{"compound": "cubic UNi2Sn", "method": "DFT (r2SCAN)", "C11 [GPa]": 203, "C12 [GPa]": 98.8, "C44 [GPa]": 29.0}
{"compound": "Ba2ZrSe4", "space_group": "I4/mmm", "method": "r2SCAN+rVV10 and r2SCAN", "average LO phonon energy [meV]": 22}
{"compound": "layered lithium niobite", "system": "-1% biaxial strain parallel to (10-10)", "method": "SOGGA", "frequency of the lowest Γ-point optical mode (negative values denote imaginary frequencies) [cm⁻¹]": 77.04, "mean high-frequency relative permittivity": 8.566, "polarization-averaged long-wavelength refractive index": 2.927}
{"compound": "film of Zr (0001) on C-terminated Ti3AlC (111) (antiperovskite type)", "method": "r2SCAN+rVV10", "W_sep [J/m^2]": 4.54, "adhesion energy W_ad (capped at twice the metal's surface energy) [J/m^2]": 3.90, "Young's contact angle [deg]": 0, "metal–substrate distance [Å]": 1.33}